r2SCAN+rVV10 gives Ca2RhB (R3m) an ε_2^inter(0.5 eV) of 68, an ε_2^inter(0.75 eV) of 16, an ε_2^inter(1 eV) of 7.4, an ε_2^inter(1.25 eV) of 4.9, an ε_2^inter(1.5 eV) of 7.4 and an ε_2^inter(2 eV) of 13.